Calculated properties

hexagonal Al$_{5}$W in #182, Nb$_{\mathrm{Al}}$ center (site 3 of 3), site fraction 1/30 by TM → DOS within ~0.4 eV of E$_{F}$ 0.263 states/eV per atom
monoclinic La$_{4}$MgCa$_{5}$ in #10 by PBEsol → DOS within ~0.4 eV of E$_{F}$ 1.321 states/eV per atom, maximum phonon frequency at Γ (simulation cell) 190.1 cm⁻¹
CrB-type manganese monoboride, Lu$_{\mathrm{Mn}}$ center, 25% Lu doping by PBEsol → DOS within ~0.4 eV of E$_{F}$ 0.578 states/eV per atom, spin polarization around the Fermi energy 12.58 %, net spin magnetic moment per cell 3.614 μB, max. atomic spin moment m$_{s}$ 1.322 μB
rhombohedral GaTiF$_{6}$ in #148, Co$_{\mathrm{Ti}}$ center, site fraction 1/4 by r2SCAN+rVV10 → DOS within ~0.4 eV of E$_{F}$ 0.165 states/eV per atom, spin polarization around the Fermi energy 63.79 %, net spin magnetic moment per cell 5 μB, max. atomic spin moment m$_{s}$ 2.708 μB
cubic Ga$_{4}$V in #229 by PBEsol → DOS within ~0.4 eV of E$_{F}$ 0.840 states/eV per atom, spin polarization around the Fermi energy -16.43 %, max. atomic spin moment m$_{s}$ 0.469 μB
AlB2-type chromium diboride in #191, P$_{\mathrm{B}}$ center, 25% P doping by BEEF-vdW → DOS within ~0.4 eV of E$_{F}$ 0.558 states/eV per atom, spin polarization around the Fermi energy 12.74 %, net spin magnetic moment per cell 2.801 μB, max. atomic spin moment m$_{s}$ 1.675 μB
orthorhombic GaPdEr in #62 by WC → DOS within ~0.4 eV of E$_{F}$ 3.486 states/eV per atom, spin polarization around the Fermi energy -85.31 %, max. atomic spin moment m$_{s}$ 2.472 μB
Pd9AuSn2 in P4/mmm by HISS → DOS within ~0.4 eV of E$_{F}$ 0.368 states/eV per atom
orthorhombic InAg$_{3}$Mg$_{2}$ in #65, neutral H$_{\mathrm{i}}$ center, 36-atom supercell by PBEsol → DOS within ~0.4 eV of E$_{F}$ 0.214 states/eV per atom
trigonal Sn$_{2}$CuNi$_{8}$Pt in #156 by HSE06 → DOS within ~0.4 eV of E$_{F}$ 0.609 states/eV per atom
NiIn2 in Fm-3m by PBEsol (remark: doubtful) → DOS within ~0.4 eV of E$_{F}$ 0.408 states/eV per atom
monoclinic Ni$_{2}$Co$_{2}$Mn in #12 by LDA → DOS within ~0.4 eV of E$_{F}$ 1.748 states/eV per atom, spin polarization around the Fermi energy 1.42 %, max. atomic spin moment m$_{s}$ 0.960 μB